Simulation summary

Calculations on triclinic Sn2S3Se in P1 with rev-vdW-DF2 yield a unit cell volume (6 atoms) of 146.0 Å³ and a volume per atom of 24.33 Å³.
Calculations on cubic TiWMoAl in F-43m with PBE yield a unit cell volume (16 atoms) of 251.8 Å³.